NiRh2Pd (space group P4/mmm, tetragonal) was studied in r²SCAN, where its σ_abs/V for a small spherical nanoparticle in water at λ = 400–700 nm equals 10 μm²/μm³ and its σ_abs/V for a small spherical nanoparticle in water at λ = 700–1350 nm equals 2.4 μm²/μm³.